Simulation summary

Compound, Space group, Functional, Result
orthorhombic InAlGa₂As₃Sb, Pmm2, MACE-MPA-0 (machine-learned potential), volume of the conventional unit cell 210.6 Å³; number of formula units Z 1
ε1-copper germanide, -, PBEsol, volume of the conventional unit cell 97.76 Å³; number of formula units Z 2; volume per atom 12.22 Å³
tetragonal SnAg₂Mg, P4/mmm, r2SCAN, volume of the conventional unit cell 77.48 Å³; number of formula units Z 1
monoclinic AlZn₂Ba₂, C2/m, MACE-MPA-0 (machine-learned potential), volume of the conventional unit cell (20 atoms) 604.8 Å³
tetragonal Ag₃Cu₅, I4/mmm, r²SCAN+D3(BJ)-ATM, volume of the conventional unit cell 217.4 Å³; number of formula units Z 2
cubic PdCs₂F₆, Fm-3m, PBEsol, volume of the conventional unit cell (Z = 4) 714.7 Å³
GeSiO4, F-43m, SevenNet-l3i5 (machine-learned potential), volume of the conventional unit cell 459.5 Å³; number of formula units Z 4
monoclinic FeRbGe₃O₈, C2, PBE+U, volume of the conventional unit cell (52 atoms) 915.2 Å³
trigonal La₂GeI₂, P-3m1, PBE, volume of the conventional unit cell 206.8 Å³; number of atoms in the cell 5
monoclinic MoNb₂O₈, Cm, r2SCAN, volume of the conventional unit cell 309.3 Å³; number of formula units Z 2
monoclinic VMnO₃F₂, P2₁/m, PBE+U, volume of the conventional unit cell (14 atoms) 194.2 Å³; volume per atom 13.87 Å³
YLu2TaO7, Cmcm, HSE06, volume of the conventional unit cell (44 atoms) 565.2 Å³; volume per atom 12.85 Å³
tetragonal CdTl₂GeS₄, I-42m, r2SCAN, volume of the conventional unit cell 403.5 Å³; number of atoms in the cell 16
orthorhombic InAl₂Y₆Cd₃, Immm, PBEsol, volume of the conventional unit cell 585.7 Å³; number of formula units Z 2
orthorhombic zinc uranate, Cmmm, r²SCANh, volume of the conventional unit cell (12 atoms) 149.2 Å³; volume per atom 12.43 Å³
orthorhombic AuYBaTe₃, Cmcm, r2SCAN, volume of the conventional unit cell (Z = 4) 776.3 Å³
orthorhombic Al₂GaAsSb₂, Imm2, r2SCAN, volume of the conventional unit cell (12 atoms) 325.2 Å³
hexagonal CrTi₆C₄Al, P-6m2, r2SCAN, volume of the conventional unit cell 151.7 Å³; number of formula units Z 1
orthorhombic CdZnTi₈, Cmmm, r²SCAN+SOC, volume of the conventional unit cell 343.7 Å³; number of formula units Z 2
Ru3IrGeSi3, R3, N12, "volume of the conventional unit cell (hexagonal axes, 24 atoms) 321.1 Å³"
tetragonal CoV₄B₂Ge, I4/mcm, PBE, volume of the conventional unit cell 355.8 Å³; number of formula units Z 4; volume per atom 11.12 Å³
Nb2VS4, Pbcn, r²SCAN+rVV10, volume of the conventional unit cell (28 atoms) 476.6 Å³
tetragonal InRuHf₂, P4/mmm, r2SCAN, volume of the conventional unit cell 77.80 Å³; number of atoms in the cell 4
tetragonal Ga₂In₄N₃As₃, P-4m2, r2SCAN, volume of the conventional unit cell (Z = 1) 236.0 Å³
tetragonal SnZnMgSiN₄, I-4, PBE, volume of the conventional unit cell 196.6 Å³; number of formula units Z 2
monoclinic UTl₂RbTe₄, P2/m, r²SCAN+rVV10, volume of the conventional unit cell 296.7 Å³; number of formula units Z 1; volume per atom 37.09 Å³
tetragonal strontium diazenide, I4/mmm, r2SCAN, volume of the conventional unit cell (6 atoms) 92.52 Å³
cubic Zn₃HgS₄, P-43m, MACE-MPA-0+D3(BJ) (machine-learned potential), volume of the conventional unit cell 167.8 Å³; number of formula units Z 1; volume per atom 20.98 Å³
monoclinic In₂AsPS₂, Pm, PBEsol, volume of the conventional unit cell (Z = 1) 124.0 Å³
orthorhombic GaAuTa₂, Cmm2, optB88-vdW, volume of the conventional unit cell 139.9 Å³; number of formula units Z 2
cubic Al₄Sb₃As, P-43m, PBEsol, volume of the conventional unit cell (8 atoms) 221.1 Å³; volume per atom 27.63 Å³
rhombohedral NiBi₂YO₆, R3, r²SCAN+U, "volume of the conventional unit cell (hexagonal axes, Z = 3) 418.5 Å³; volume per atom 13.95 Å³"